Calculated properties

* BaOsN3 (space group Pmc2_1), with the lattice vectors of BaFeN3: mBEEF D(E) averaged from about 0.2 eV below to about 0.2 eV above E_F 0.233 states/eV per atom
* Fe2Rh (space group Fd-3m): rSCAN D(E) averaged from about 0.2 eV below to about 0.2 eV above E_F 1.033 states/eV per atom, near-E_F spin polarization -74.03 %, largest local spin magnetic moment μ_spin 2.866 μ_B
* B2 MnPd (space group Pm-3m), -1% biaxial strain in the (111) plane: DFT-PBEsol (remark: not the ground state) D(E) averaged from about 0.2 eV below to about 0.2 eV above E_F 0.592 states/eV per atom, near-E_F spin polarization -55.95 %, largest local spin magnetic moment μ_spin 3.924 μ_B, E_strain 2.933 meV atom⁻¹, direction-averaged in-plane stress σ_ip (positive for tension) -3.230 GPa; vs experiment: unstrained MnPd (CuAuI type, P4/mmm): ordered moment = 4.4 μB (for Mn, 298 K, neutron diffraction)
* Ir8Ge (space group I4/mmm), with the lattice vectors of Ni8Ge: MS1 D(E) averaged from about 0.2 eV below to about 0.2 eV above E_F 0.774 states/eV per atom
* ScCo2Hf (space group Fm-3m): HSE03 D(E) averaged from about 0.2 eV below to about 0.2 eV above E_F 0.391 states/eV per atom, near-E_F spin polarization 37.25 %, largest local spin magnetic moment μ_spin 1.511 μ_B
* LaRhGeO (space group P4/nmm): DFT-HSE06 D(E) averaged from about 0.2 eV below to about 0.2 eV above E_F 0.172 states/eV per atom
* Zr2MoRh (space group Fm-3m): PBEsol+SOC D(E) averaged from about 0.2 eV below to about 0.2 eV above E_F 0.831 states/eV per atom, mean magnitude of the group velocity on the Fermi surface 3.753 10⁵ m/s
* NbRh2Zn (space group I4/mmm), +3.6% shear strain between [001] and [110]: DFT-PBEsol D(E) averaged from about 0.2 eV below to about 0.2 eV above E_F 0.385 states/eV per atom, mean magnitude of the group velocity on the Fermi surface 5.599 10⁵ m/s, E_strain 6.392 meV atom⁻¹, tangential stress 3.938 GPa